Calculated properties

At the PET-OMAD-S (machine-learned potential) level, ordered Cd0.5Zn0.5Se0.5Te0.5 (space group P3m1) shows a conventional cell volume (4 atoms) of 112.4 Å³ and a volume per atom of 28.11 Å³.

At the GGA-PBEsol level, Pb2CaAsBr2Cl (space group P4/mmm) shows a conventional cell volume of 214.4 Å³ and a number of atoms in the cell of 7.

According to r²SCAN, La3Mg2SbO9 (space group P-3c1) has a conventional cell volume of 380.1 Å³ and a number of formula units Z of 2.

At the PBE+D3(BJ) level, ordered TiCl1.5Br1.5 (space group Pm) shows a conventional cell volume (8 atoms) of 203.5 Å³.

According to r²SCAN, Cd2HgSe3 (space group Cmc21) has a conventional cell volume of 698.5 Å³ and a number of formula units Z of 4.

At the r²SCAN level, Ba3BN3 (space group P212121) shows a conventional cell volume (Z = 4) of 600.0 Å³.

At the rev-vdW-DF2 level, α-GeTe shows a conventional cell volume (hexagonal axes, Z = 3) of 165.5 Å³ and a volume per atom of 27.58 Å³.

According to GGA-PBEsol, BaAl2SnO6 (space group P4/mmm) has a conventional cell volume of 106.6 Å³ and a number of atoms in the cell of 10.

According to HSE, Li6Be3Si2Ge (space group Imm2) has a conventional cell volume (Z = 2) of 282.8 Å³ and a volume per atom of 11.78 Å³.

At the SevenNet-0+D3(BJ) (machine-learned potential) level, Ga3Al2InN6 (space group P31m) shows a conventional cell volume (Z = 1) of 140.3 Å³.

According to vdW-DF3-opt1, CoSbTe (space group P213) has a conventional cell volume (Z = 4) of 240.8 Å³.

At the vdW-DF-cx level, ZrHf2NbSi4 (space group Pmmm) shows a conventional cell volume of 136.6 Å³, a number of atoms in the cell of 8 and a volume per atom of 17.07 Å³.

At the SevenNet-0 (machine-learned potential) level, LiInIr4O8 (space group F-43m) shows a conventional cell volume (56 atoms) of 699.9 Å³.

According to r²SCAN, Al5N3PAs (space group C222) has a conventional cell volume (Z = 4) of 561.4 Å³ and a volume per atom of 14.03 Å³.

At the HSE06+D3(BJ) level, La4TeSe3S2 (space group Pm) shows a conventional cell volume of 308.4 Å³ and a number of formula units Z of 1.

According to rev-vdW-DF2, stannite Cu2HgSnTe4 has a conventional cell volume of 489.3 Å³, a number of formula units Z of 2 and a volume per atom of 30.58 Å³.

According to GGA-PBEsol, In3Al2P4As (space group R3m) has a conventional cell volume (hexagonal axes) of 715.2 Å³ and a number of formula units Z of 3.

According to PET-MAD-S 1.6 (machine-learned potential), PtPdGeSi (space group Pmn21) has a conventional cell volume (8 atoms) of 124.6 Å³.

At the r²SCAN level, LiAlSe2 (space group I-42d) shows a conventional cell volume (16 atoms) of 371.0 Å³.

According to GGA-PBE, LaZn2Al2 (space group I4/mmm) has a conventional cell volume of 200.6 Å³, a number of atoms in the cell of 10 and a volume per atom of 20.06 Å³.

According to r²SCAN, ZnAlAsS (space group R3m) has a conventional cell volume (hexagonal axes, 12 atoms) of 255.0 Å³.

At the GGA-PBEsol level, InBY4Sb6 (space group Cm) shows a conventional cell volume (Z = 2) of 755.2 Å³.

According to GGA-PBEsol, Sn3Si4C5 (space group P3m1) has a conventional cell volume (Z = 1) of 178.9 Å³ and a volume per atom of 14.91 Å³.

According to r²SCAN, Au6AlGe2 (space group C2/m) has a conventional cell volume (18 atoms) of 327.4 Å³ and a volume per atom of 18.19 Å³.

At the r²SCAN level, Mg3STe2 (space group Imm2) shows a conventional cell volume (Z = 2) of 355.4 Å³.

According to r2SCAN+D3(BJ), Al3B5N6As2 (space group Pmm2) has a conventional cell volume of 208.8 Å³ and a number of atoms in the cell of 16.

According to r²SCAN, NaMgBO3 (space group P63/mmc) has a conventional cell volume (Z = 2) of 123.0 Å³ and a volume per atom of 10.25 Å³.

At the PET-MAD-S 1.6 (machine-learned potential) level, Pb2SSe (space group P4/nmm) shows a conventional cell volume of 225.3 Å³ and a number of formula units Z of 2.

According to r2SCAN+U, Na3Tl3PuBr8 (space group R-3m) has a conventional cell volume (hexagonal axes) of 1520 Å³ and a number of atoms in the cell of 45.

At the r²SCAN level, CsGa(SeO4)2 (space group C2/m) shows a conventional cell volume (24 atoms) of 391.2 Å³.

According to PET-OMAD-S (machine-learned potential), β-tin Si (space group I41/amd) has a conventional cell volume of 60.18 Å³ and a number of atoms in the cell of 4.

At the r²SCAN level, ZrAuIn (space group F-43m) shows a conventional cell volume (Z = 4) of 270.5 Å³.